With DFT (r2SCAN), we obtain for monoclinic YSnF7 (space group P21/c) a Bader partial charge averaged over Y sites of 2.46 e, a Bader partial charge averaged over Sn sites of 2.89 e and a Bader partial charge averaged over F sites of -0.76 e.

Calculations on rhombohedral Ba2RuIrO6 (space group R-3m) with DFT (r2SCAN) yield a Bader partial charge averaged over Ba sites of 1.62 e, a Bader partial charge averaged over Ru sites of 1.84 e, a Bader partial charge averaged over Ir sites of 1.62 e and a Bader partial charge averaged over O sites of -1.12 e.

Calculations on monoclinic C12H15IO6 (space group P21) with r2SCAN+rVV10 yield a Bader partial charge averaged over C sites of 0.31 e, a Bader partial charge averaged over H sites of 0.21 e, a Bader partial charge averaged over O sites of -1.17 e and a Bader partial charge averaged over I sites of 0.16 e.

Calculations on Ca7Pd4Sn13 (space group P4/m) with DFT (r2SCAN) yield a Bader partial charge averaged over Ca sites of 1.38 e, a Bader partial charge averaged over Pd sites of -0.99 e and a Bader partial charge averaged over Sn sites of -0.44 e.

With DFT (r2SCAN), we obtain for La4AgAl (space group P21/m) a Bader partial charge averaged over La sites of 0.81 e, a Bader partial charge averaged over Ag sites of -1.64 e and a Bader partial charge averaged over Al sites of -1.61 e.

With DFT (r2SCAN), we obtain for trigonal KPtAgH6 (space group P312) a Bader partial charge averaged over K sites of 0.85 e, a Bader partial charge averaged over Pt sites of 0.15 e, a Bader partial charge averaged over Ag sites of 0.41 e and a Bader partial charge averaged over H sites of -0.24 e.

Calculations on ZrPdIn (space group P63/mmc) with DFT (r2SCAN) yield a Bader partial charge averaged over Zr sites of 1.23 e, a Bader partial charge averaged over Pd sites of -1.13 e and a Bader partial charge averaged over In sites of -0.09 e.

Calculations on cubic MoMn4Ga (space group F-43m) with DFT (r2SCAN) yield a Bader partial charge averaged over Mo sites of 0.20 e, a Bader partial charge averaged over Mn sites of -0.05 e and a Bader partial charge averaged over Ga sites of 0.01 e.

Calculations on orthorhombic TiMoSi (space group Pnma) with DFT (r2SCAN) yield a Bader partial charge averaged over Ti sites of 1.32 e, a Bader partial charge averaged over Mo sites of -0.17 e and a Bader partial charge averaged over Si sites of -1.16 e.

Calculations on orthorhombic Y2ZnS (space group Cmcm) with DFT (r2SCAN) yield a Bader partial charge averaged over Y sites of 1.61 e, a Bader partial charge averaged over Zn sites of -1.52 e and a Bader partial charge averaged over S sites of -1.70 e.

With r2SCAN+rVV10, we obtain for monoclinic Y2ScSb3 (space group C2/m) a Bader partial charge averaged over Y sites of 1.72 e, a Bader partial charge averaged over Sc sites of 1.61 e and a Bader partial charge averaged over Sb sites of -1.68 e.

With DFT (r2SCAN), we obtain for Nb2Ni2Al (space group Cmmm) a Bader partial charge averaged over Nb sites of 0.74 e, a Bader partial charge averaged over Ni sites of -1.02 e and a Bader partial charge averaged over Al sites of 0.56 e.

Calculations on Ti12CoGa3 (space group Pmm2) with DFT (r2SCAN) yield a Bader partial charge averaged over Ti sites of 0.59 e, a Bader partial charge averaged over Co sites of -2.00 e and a Bader partial charge averaged over Ga sites of -1.70 e.

With r2SCAN+rVV10, we obtain for orthorhombic Na2ZnSn2S6 (space group Fdd2) a Bader partial charge averaged over Na sites of 0.87 e, a Bader partial charge averaged over Zn sites of 0.95 e, a Bader partial charge averaged over Sn sites of 1.58 e and a Bader partial charge averaged over S sites of -0.98 e.

Calculations on MgZr4 (space group I4/m) with DFT (r2SCAN) yield a Bader partial charge averaged over Mg sites of 1.37 e and a Bader partial charge averaged over Zr sites of -0.33 e.

With DFT (r2SCAN), we obtain for cubic ScMgCo4 (space group F-43m) a Bader partial charge averaged over Sc sites of 1.48 e, a Bader partial charge averaged over Mg sites of 1.56 e and a Bader partial charge averaged over Co sites of -0.76 e.

Calculations on monoclinic Ca3AgZn3 (space group C2/m) with DFT (r2SCAN) yield a Bader partial charge averaged over Ca sites of 1.33 e, a Bader partial charge averaged over Ag sites of -1.00 e and a Bader partial charge averaged over Zn sites of -1.00 e.

Calculations on Ca10Al3Ti4Ta3Si10O50 (space group P-1) with DFT (r2SCAN) yield a Bader partial charge averaged over Ca sites of 1.64 e, a Bader partial charge averaged over Al sites of 2.61 e, a Bader partial charge averaged over Ti sites of 2.40 e, a Bader partial charge averaged over Ta sites of 3.08 e, a Bader partial charge averaged over Si sites of 3.31 e and a Bader partial charge averaged over O sites of -1.52 e.

With r2SCAN+rVV10, we obtain for FrBr (space group Fm-3m) a Bader partial charge averaged over Fr sites of 0.84 e and a Bader partial charge averaged over Br sites of -0.84 e.

Calculations on tetragonal Zr5Rh4Pd (space group P4/mmm) with DFT (r2SCAN) yield a Bader partial charge averaged over Zr sites of 1.57 e, a Bader partial charge averaged over Rh sites of -1.60 e and a Bader partial charge averaged over Pd sites of -1.45 e.

With DFT (r2SCAN), we obtain for monoclinic RaYF5 (space group C2/c) a Bader partial charge averaged over Ra sites of 1.78 e, a Bader partial charge averaged over Y sites of 2.41 e and a Bader partial charge averaged over F sites of -0.84 e.

With DFT (r2SCAN), we obtain for V5Si2P (space group I4/mcm) a Bader partial charge averaged over V sites of 0.80 e, a Bader partial charge averaged over Si sites of -1.18 e and a Bader partial charge averaged over P sites of -1.64 e.

With DFT (r2SCAN), we obtain for MgZrNiPt (space group F-43m) a Bader partial charge averaged over Mg sites of 1.59 e, a Bader partial charge averaged over Zr sites of 1.67 e, a Bader partial charge averaged over Ni sites of -0.94 e and a Bader partial charge averaged over Pt sites of -2.32 e.

Calculations on HgSc2Se4 (space group Fd-3m) with r2SCAN+rVV10 yield a Bader partial charge averaged over Hg sites of 0.51 e, a Bader partial charge averaged over Sc sites of 1.82 e and a Bader partial charge averaged over Se sites of -1.03 e.